Calculated properties

formula  symmetry  functional  remark  result
Ti2NbCN2  I4/mmm  r2SCAN  -  volume of the conventional unit cell 121.7 Å³; number of atoms in the cell 12; volume per atom 10.14 Å³
MoTaTiW  P4mm  PET-OMat-S (machine-learned potential)  -  volume of the conventional unit cell (4 atoms) 65.88 Å³
Co7W  Pmm2  PBE  -  volume of the conventional unit cell (Z = 1) 91.28 Å³
AgGa7Al8Sb16  P1  HSEsol  -  volume of the conventional unit cell 912.0 Å³; number of formula units Z 1
InGaF6  R-3  r2SCAN+D3(BJ)-ATM  -  volume of the conventional unit cell (hexagonal axes) 305.5 Å³; number of atoms in the cell 24
Mg2PdAl3  R-3m  r2SCAN  -  volume of the conventional unit cell (hexagonal axes, Z = 3) 308.7 Å³; volume per atom 17.15 Å³
Al4PSb3  P-43m  r2SCAN  -  volume of the conventional unit cell 215.8 Å³; number of formula units Z 1
Cu2MgSnSe4  Pmn21  r2SCAN  -  volume of the conventional unit cell (Z = 2) 384.6 Å³; volume per atom 24.04 Å³
lutetium oxysulfide  P-3m1  HSE06  -  volume of the conventional unit cell 77.45 Å³; number of formula units Z 1
CGe4Pb4Sn  R3m  PBEsol  -  volume of the conventional unit cell (hexagonal axes, Z = 3) 849.7 Å³
Ca2ErRh2  Immm  r2SCAN  -  volume of the conventional unit cell (10 atoms) 235.7 Å³; volume per atom 23.57 Å³
ordered Ga0.75Al0.25N  P3m1  r2SCAN  -  volume of the conventional unit cell 178.8 Å³; number of atoms in the cell 16
gamma′-Co3Nb  -  HSE06  -  volume of the conventional unit cell 46.00 Å³; number of formula units Z 1
2H-aluminum phosphide  -  PET-OMAD-S (machine-learned potential)  -  volume of the conventional unit cell (Z = 2) 81.92 Å³
ordered Ga0.5Al0.5As0.75P0.25  Fmm2  PET-OMat-S (machine-learned potential)  -  volume of the conventional unit cell (32 atoms) 733.4 Å³
Cd3Ge2Pt3  Pmm2  PET-OMAD-S (machine-learned potential)  doubtful: it relaxed to a cell whose proportions differ from the given one's by over 8%  volume of the conventional unit cell 147.4 Å³; number of atoms in the cell 8
Ag  R-3m  EAM (force field)  -  volume of the conventional unit cell (hexagonal axes, 9 atoms) 153.9 Å³
Ag5In2La  P4/mmm  r2SCAN  -  volume of the conventional unit cell 171.8 Å³; number of atoms in the cell 8
AlCuSSe  P-4  r2SCAN  -  volume of the conventional unit cell (16 atoms) 318.4 Å³
BiMnNi2  P4/mmm  r2SCAN  -  volume of the conventional unit cell 59.97 Å³; number of formula units Z 1
RhAl3  Pnma  PBEsol  -  volume of the conventional unit cell 249.6 Å³; number of formula units Z 4
silver aluminum selenide  Ibam  MACE-MPA-0 (machine-learned potential)  doubtful: it relaxed to a cell whose proportions differ from the given one's by over 8%  volume of the conventional unit cell 434.9 Å³; number of formula units Z 4
Au4Bi2S  Cmmm  r2SCAN+rVV10  -  volume of the conventional unit cell 1828 Å³; number of atoms in the cell 84
Mn4Pd15Ti  P4/mmm  r2SCAN  -  volume of the conventional unit cell 296.8 Å³; number of atoms in the cell 20
zinc chloride  I-42d  PET-MAD-S 1.6 (machine-learned potential)  -  volume of the conventional unit cell 313.2 Å³; number of formula units Z 4
AgCa2Pd3  R-3m  rMS-RPBEl  -  volume of the conventional unit cell (hexagonal axes, Z = 3) 356.0 Å³
CPtRe2  P63/mmc  r2SCAN  -  volume of the conventional unit cell (8 atoms) 100.2 Å³; volume per atom 12.52 Å³
Ca2NbO6Y  R3  PBEsol  -  volume of the conventional unit cell (hexagonal axes, 30 atoms) 398.4 Å³
Na2SCl4IBr  I4  r2SCAN+D3(BJ)-ATM+SOC  -  volume of the conventional unit cell 511.0 Å³; number of formula units Z 2; volume per atom 28.39 Å³
AgIrSc2  Fm-3m  PBEsol  -  volume of the conventional unit cell 280.7 Å³; number of atoms in the cell 16; volume per atom 17.55 Å³
gamma′-tetrairon nitride  -  PBE0  -  volume of the conventional unit cell (Z = 1) 56.35 Å³; volume per atom 11.27 Å³
Ba3O9Sc4  R-3  SevenNet-0+D3(BJ) (machine-learned potential)  doubtful  volume of the conventional unit cell (hexagonal axes, Z = 3) 696.3 Å³